Computed values

AlSiTe (space group R3̄m, No. 166) | r2SCAN+rVV10 | V/N 27.1 Å³/atom
Ta2Al3Si (space group Fmmm) | optB88-vdW | V/N 20.4 Å³/atom